Calculated properties

## LiFe2OF5 (C2)
PBE+U results
energy gain of the most stable altermagnetic configuration over the lowest non-altermagnetic one: 34.2 meV per magnetic atom
mean altermagnetic band splitting: 0.038 eV
max. AM spin splitting: 0.23 eV